First-principles data

Q: What does DFT-r2SCAN give for a neutral V$_{\mathrm{Rh}}$ center in Rh$_{2}$Al$_{5}$ [P6$_{3}$/mmc] (site 2c at 1/3 2/3 0.25, Rh-rich)?
A: The ΔE$_{f}$ is 3.02 eV.

Q: What does DFT-PBEsol give for Sn$_{2}$Pb$_{3}$Se$_{2}$Te$_{3}$ [Imm2]?
A: The average volume per atom is 30.5 A^3/atom.

Task: estimate the r2SCAN with HSE06 band edges result for a K$_{\mathrm{Ba}}$ center in Ba(NO$_{3}$)Cl [Pnma] (in equilibrium with the phases into which the crystal would decompose) (remark: further charges may be stable).
Answer: formation energy in the 0 charge state with the Fermi level at the valence band maximum 1.73 eV and formation energy in the -1 charge state with the Fermi level at the valence band maximum 3.52 eV

Q: What does DFT-r2SCAN give for MgZnSnSe4 [I-4] (remark: signs depend on the cell's orientation)?
A: The second-order nonlinear coefficient d$_{14}$ is 39.5 pm/V and the second-order nonlinear coefficient d$_{31}$ is -7.00 pm/V.

Task: estimate the DFT-PBEsol result for Mg2PbSiAs4 [I-4] (remark: doubtful).
Answer: mean electronic dielectric constant ε$_{∞}$ 13.93 and static refractive index n(0) averaged over directions 3.732

Q: What does DFT-r2SCAN give for tetragonal Heusler Pt$_{2}$MnGa?
A: The absolute local spin moment on Pt including SOC is 0.19 Bohr magnetons, the absolute local spin moment on Mn including SOC is 3.98 Bohr magnetons and the total spin magnetization with SOC is 4.33 μB per formula unit.

Task: estimate the DFT-r2SCAN result for NaBa3RuO6 [R-3c].
Answer: second-order elastic constant C$_{11}$ 165 GPa, second-order elastic constant C$_{12}$ 77.1 GPa, second-order elastic constant C$_{13}$ 52.2 GPa, second-order elastic constant C$_{33}$ 154 GPa, second-order elastic constant C$_{44}$ 42.6 GPa and second-order elastic constant C$_{14}$ -3.3 GPa

Task: estimate the DFT-HSE06 result for Al$_{\mathrm{Ga}}$–Li$_{\mathrm{Ga}}$ in hexagonal GaN (remark: another spin is within 0.1 eV).
Answer: μ$_{spin}$(q = +1) 3 Bohr magnetons